DFT results

crystal	symmetry	theory	states at the Fermi level [per eV per atom]
NiRh5Zn4	P4/mmm	r2SCAN meta-GGA	0.53